According to QSGW with the vertex, AlSiS [R-3m] has a bandgap Eg (QSGW + vertex) of 1.80 eV and a minimum vertical gap Eg,dir at the vertex-corrected QSGW level of 2.50 eV.
At the QSGW with the vertex level, Ba2NF [R-3m] shows a bandgap Eg (QSGW + vertex) of 2.71 eV and a minimum vertical gap Eg,dir at the vertex-corrected QSGW level of 2.71 eV.
At the QSGW with the vertex level, InSbSe [Pm] shows a bandgap Eg (QSGW + vertex) of 1.67 eV and a minimum vertical gap Eg,dir at the vertex-corrected QSGW level of 1.97 eV.